Compound, Space group, Case, Theory, Remark, Result
monoclinic ZrO2, P21/c, fluorine-hafnium pair (F_O–Hf_Zr), DFT (r2SCAN), -, lowest energy found relative to the nearest-neighbour configuration for defects 4.91 Å apart in charge state +1 -0.01 eV; lowest energy found relative to the nearest-neighbour configuration for defects 5.02 Å apart in charge state +1 0.00 eV
rutile GeO2, -, arsenic-fluorine pair (As_Ge–F_O), DFT (r2SCAN), -, lowest energy found relative to the nearest-neighbour configuration for defects 3.35 Å apart in charge state +2 -0.28 eV; lowest energy found relative to the nearest-neighbour configuration for defects 3.45 Å apart in charge state +2 -0.23 eV; lowest energy found relative to the nearest-neighbour configuration for defects 3.93 Å apart in charge state +2 -0.32 eV; lowest energy found relative to the nearest-neighbour configuration for defects 4.33 Å apart in charge state +2 -0.23 eV; lowest energy found relative to the nearest-neighbour configuration for defects 4.41 Å apart in charge state +2 -0.29 eV
wurtzite GaN, -, fluorine-tin pair (F_N–Sn_Ga), DFT (r2SCAN), -, lowest energy found relative to the nearest-neighbour configuration for defects 3.23 Å apart in charge state +3 -0.54 eV; lowest energy found relative to the nearest-neighbour configuration for defects 3.73 Å apart in charge state +3 -0.62 eV; lowest energy found relative to the nearest-neighbour configuration for defects 3.74 Å apart in charge state +3 -0.62 eV; lowest energy found relative to the nearest-neighbour configuration for defects 4.54 Å apart in charge state +3 -0.70 eV
monoclinic HfO2, P21/c, scandium-tantalum pair (Sc_Hf–Ta_Hf), DFT (r2SCAN), -, lowest energy found relative to the nearest-neighbour configuration for defects 4.54 Å apart in charge state 0 0.12 eV
wurtzite ZnO, P63mc, N on O's site next to S on O's site, DFT (r2SCAN), N_O–S_O can rearrange into a lower defect, lowest energy found relative to the nearest-neighbour configuration for defects 4.56 Å apart in charge state -1 -0.02 eV
diamond cubic Si, Fd-3m, Se on Si's site next to Sn on Si's site, DFT (r2SCAN), -, lowest energy found relative to the nearest-neighbour configuration for defects 3.85 Å apart in charge state +2 0.36 eV; lowest energy found relative to the nearest-neighbour configuration for defects 4.52 Å apart in charge state +2 0.36 eV; lowest energy found relative to the nearest-neighbour configuration for defects 5.45 Å apart in charge state +2 0.36 eV
wurtzite AlN, -, carbon-calcium pair (C_N–Ca_Al), DFT (r2SCAN), -, lowest energy found relative to the nearest-neighbour configuration for defects 3.08 Å apart in charge state -2 -0.82 eV; lowest energy found relative to the nearest-neighbour configuration for defects 3.64 Å apart in charge state -2 -0.60 eV; lowest energy found relative to the nearest-neighbour configuration for defects 4.37 Å apart in charge state -2 -0.44 eV
rhombohedral LaAlO3, R-3c, Mg on Al's site next to Mg on Al's site, DFT (r2SCAN), a level of Mg_Al–Mg_Al may be missing, lowest energy found relative to the nearest-neighbour configuration for defects 5.36 Å apart in charge state -2 -0.17 eV; lowest energy found relative to the nearest-neighbour configuration for defects 5.37 Å apart in charge state -2 -0.18 eV
cubic BN, -, sulfur-sulfur pair (S_N–S_N), DFT (r2SCAN), -, lowest energy found relative to the nearest-neighbour configuration for defects 3.61 Å apart in charge state +2 -0.15 eV
ZB GaAs, -, beryllium-beryllium pair (Be_Ga–Be_Ga), DFT (r2SCAN), -, lowest energy found relative to the nearest-neighbour configuration for defects 5.67 Å apart in charge state -2 -0.11 eV
cubic Y2O3, -, nitrogen-vacancy pair (N_O–V_O), DFT (r2SCAN), -, lowest energy found relative to the nearest-neighbour configuration for defects 3.93 Å apart in charge state +1 0.38 eV; lowest energy found relative to the nearest-neighbour configuration for defects 4.24 Å apart in charge state +1 0.24 eV; lowest energy found relative to the nearest-neighbour configuration for defects 4.55 Å apart in charge state +1 0.22 eV; lowest energy found relative to the nearest-neighbour configuration for defects 4.57 Å apart in charge state +1 0.16 eV; lowest energy found relative to the nearest-neighbour configuration for defects 4.67 Å apart in charge state +1 0.46 eV; lowest energy found relative to the nearest-neighbour configuration for defects 4.87 Å apart in charge state +1 0.52 eV